diamond cubic Si by Tersoff (force field) -> cell volume (8 atoms) 160.3 Å³
SrPt$_{4}$O$_{8}$ (space group R$\bar{3}$m, No. 166) by DFT (r2SCAN) -> volume of the unit cell (hexagonal axes) 608.2 Å³, number of formula units Z 3
Cu$_{2}$Zn (space group I4/mmm, No. 139) by DFT-PBE -> cell volume V 76.41 Å³, number of atoms in the cell 6
K$_{2}$CdBr$_{2}$Cl$_{2}$ (space group C2/m, No. 12) by hybrid DFT (HSE06) -> volume of the conventional unit cell 439.5 Å³, number of formula units Z 2, volume per atom 31.39 Å³
CoNiW$_{2}$P$_{4}$ (space group P$\bar{3}$m1, No. 164) by DFT (r2SCAN) -> unit cell volume (Z = 1) 105.9 Å³
AgMnF3 (space group P63/mmc, hexagonal) by r2SCAN+U -> cell volume 152.6 Å³, number of atoms in the cell 10, volume per atom 15.26 Å³
CdZn$_{5}$Se$_{6}$ (space group P3m1, No. 156) by Stillinger-Weber (force field) -> cell volume 282.5 Å³, number of atoms in the cell 12
Rb2ScAlGe2 (space group P-4m2) by DFT (r2SCAN) -> volume of the unit cell 175.4 Å³, number of formula units Z 1
BaZnIn (space group C2/m, No. 12) by hybrid DFT (HSE06) -> cell volume V (Z = 4) 363.3 Å³, volume per atom 30.27 Å³
Ag$_{2}$SnSiTe$_{4}$ (space group C2, No. 5) by DFT-PBEsol -> unit-cell volume 523.5 Å³, number of atoms in the cell 16, volume per atom 32.72 Å³
CrGeTe$_{2}$ (space group Pnnm, No. 58) by PET-OMat-S (machine-learned potential) -> unit cell volume (Z = 2) 206.9 Å³, volume per atom 25.86 Å³
SrMgS$_{2}$ (space group P4/mmm, No. 123) by DFT (r2SCAN) -> volume of the unit cell (Z = 1) 93.10 Å³
Ba$_{2}$CaPbS$_{4}$ (space group P2/m, No. 10) by PET-OMat-S (machine-learned potential) -> cell volume V (Z = 1) 234.2 Å³, volume per atom 29.28 Å³
SrCaZrTiO$_{6}$ (space group P4$_{2}$/m, No. 84) by DFT-PBE -> conventional cell volume 256.1 Å³, number of atoms in the cell 20, volume per atom 12.81 Å³
Zr$_{3}$Ni$_{2}$Si$_{4}$ (space group C2/m, No. 12) by r2SCAN+rVV10 -> cell volume V 274.3 Å³, number of atoms in the cell 18
Ti$_{2}$GaAl (space group Cmmm, No. 65) by DFT-PBEsol -> cell volume 123.4 Å³, number of formula units Z 2
BeCdHg$_{3}$Te$_{5}$ (space group P1, No. 1) by DFT-PBEsol -> volume of the unit cell (10 atoms) 313.6 Å³, volume per atom 31.36 Å³
AgBi (space group Pmma, No. 51) by PET-OMAD-S (machine-learned potential) -> conventional cell volume (Z = 4) 190.8 Å³, volume per atom 23.86 Å³
MgZn7S6Se2 (space group P3m1) by PET-OMAD-S (machine-learned potential) -> cell volume V 326.3 Å³, number of formula units Z 1
BaSrAl$_{4}$O$_{8}$ (space group P1, No. 1) by r2SCANh -> cell volume 200.1 Å³, number of atoms in the cell 14, volume per atom 14.29 Å³
MgScZr$_{2}$C (space group P4/mmm, No. 123) by MS-B86bl -> unit-cell volume (5 atoms) 97.98 Å³
K$_{4}$MgZnSi$_{2}$ (space group C2/m, No. 12) by DFT (r2SCAN) -> unit-cell volume (16 atoms) 516.2 Å³, volume per atom 32.26 Å³
Nb$_{5}$Si$_{2}$ (space group C2/c, No. 15) by DFT (r2SCAN) -> volume of the conventional unit cell (Z = 4) 480.2 Å³, volume per atom 17.15 Å³
In2AlGaAs3Sb (space group Pmm2) by PET-MAD-S 1.6 (machine-learned potential) -> unit cell volume 215.9 Å³, number of formula units Z 1, volume per atom 26.99 Å³
Sc$_{6}$Zr$_{2}$HC$_{6}$O (space group Fm$\bar{3}$m, No. 225) by DFT-PBEsol -> volume of the conventional unit cell 780.2 Å³, number of formula units Z 4
Cd$_{2}$SeTe (space group R3m, No. 160) by DFT-PBE -> conventional cell volume (hexagonal axes) 395.0 Å³, number of formula units Z 3
NaAuTe (space group P4/nmm, No. 129) by DFT-PBE -> cell volume (6 atoms) 155.2 Å³
Ti$_{3}$MoCo$_{2}$Si$_{3}$ (space group Amm2, No. 38) by SevenNet-0 (machine-learned potential) -> unit-cell volume (18 atoms) 247.3 Å³, volume per atom 13.74 Å³
ZnGeCSe (space group R3m, No. 160) by DFT-PBE -> unit-cell volume (hexagonal axes) 203.3 Å³, number of formula units Z 3, volume per atom 16.94 Å³
tetragonal BaTiO$_{3}$ (space group P4mm, No. 99) by SevenNet-0 (machine-learned potential) -> unit cell volume 67.90 Å³, number of formula units Z 1
V3Al (space group Fm-3m) by DFT-PBEsol -> unit cell volume (16 atoms) 216.5 Å³
VCu$_{7}$ (space group Fm$\bar{3}$m, No. 225) by r2SCAN+rVV10 -> cell volume 379.6 Å³, number of atoms in the cell 32, volume per atom 11.86 Å³